Computed values

Compound, Symmetry, System, Theory, Result
Fe14O15, P-1, at 300 K, r2SCAN+U, percentage ratio of third-order to harmonic forces under classical thermal sampling 19; 100 × τ_4ph⁻¹/τ_total⁻¹ for heat-carrying modes 5
ZnSeO3, #14, T = 600 K, r²SCAN, percentage ratio of third-order to harmonic forces under classical thermal sampling 23; 100 × τ_4ph⁻¹/τ_total⁻¹ for heat-carrying modes 25; percentage of κ_lat carried by phonon coherences 29
RuAsTe, P21/c, at 300 K, r²SCAN, percentage ratio of third-order to harmonic forces under classical thermal sampling 12; 100 × τ_4ph⁻¹/τ_total⁻¹ for heat-carrying modes 4; percentage of κ_lat carried by phonon coherences 1
NaInO2, R-3m, at 600 K, r²SCAN, percentage ratio of third-order to harmonic forces under classical thermal sampling 28; 100 × τ_4ph⁻¹/τ_total⁻¹ for heat-carrying modes 13; percentage of κ_lat carried by phonon coherences 6
tavorite-type LiFe(SO4)F, -, T = 300 K, r2SCAN+U, percentage ratio of third-order to harmonic forces under classical thermal sampling 15
FeTh2Se5, C2/c, at 300 K, r²SCAN, percentage ratio of third-order to harmonic forces under classical thermal sampling 17; 100 × τ_4ph⁻¹/τ_total⁻¹ for heat-carrying modes 6; percentage of κ_lat carried by phonon coherences 16
ScZrMoO6, #102, T = 300 K, r2SCAN+U, percentage ratio of third-order to harmonic forces under classical thermal sampling 15; 100 × τ_4ph⁻¹/τ_total⁻¹ for heat-carrying modes 10; percentage of κ_lat carried by phonon coherences 13
Al2BiSb, #122, T = 600 K, r2SCAN+rVV10, percentage ratio of third-order to harmonic forces under classical thermal sampling 25; 100 × τ_4ph⁻¹/τ_total⁻¹ for heat-carrying modes 24; percentage of κ_lat carried by phonon coherences 1
orthorhombic Nd2TiO5, -, T = 600 K, r²SCAN, percentage ratio of third-order to harmonic forces under classical thermal sampling 20; 100 × τ_4ph⁻¹/τ_total⁻¹ for heat-carrying modes 9; percentage of κ_lat carried by phonon coherences 23
Na2Pd3O4, #71, T = 300 K, r²SCAN, percentage ratio of third-order to harmonic forces under classical thermal sampling 16; 100 × τ_4ph⁻¹/τ_total⁻¹ for heat-carrying modes 8; percentage of κ_lat carried by phonon coherences 1
spinel CdFe2O4, #227, T = 300 K, r2SCAN+U, percentage ratio of third-order to harmonic forces under classical thermal sampling 17; 100 × τ_4ph⁻¹/τ_total⁻¹ for heat-carrying modes 5; percentage of κ_lat carried by phonon coherences 6
saltonseaite (K3NaMnCl6), R-3c, at 300 K, r2SCAN+U+rVV10, percentage ratio of third-order to harmonic forces under classical thermal sampling 27; 100 × τ_4ph⁻¹/τ_total⁻¹ for heat-carrying modes 11; percentage of κ_lat carried by phonon coherences 34
CaGe(BO3)2, #148, T = 600 K, r²SCAN, percentage ratio of third-order to harmonic forces under classical thermal sampling 18; 100 × τ_4ph⁻¹/τ_total⁻¹ for heat-carrying modes 7; percentage of κ_lat carried by phonon coherences 8
CdIn2SnAs4, #121, T = 600 K, r2SCAN+rVV10, percentage ratio of third-order to harmonic forces under classical thermal sampling 26; 100 × τ_4ph⁻¹/τ_total⁻¹ for heat-carrying modes 34; percentage of κ_lat carried by phonon coherences 3
β-FeSO4, -, T = 300 K, r2SCAN+U, percentage ratio of third-order to harmonic forces under classical thermal sampling 13; 100 × τ_4ph⁻¹/τ_total⁻¹ for heat-carrying modes 14; percentage of κ_lat carried by phonon coherences 15
Ga5As3S3, #25, T = 600 K, r²SCAN, percentage ratio of third-order to harmonic forces under classical thermal sampling 24; 100 × τ_4ph⁻¹/τ_total⁻¹ for heat-carrying modes 18; percentage of κ_lat carried by phonon coherences 3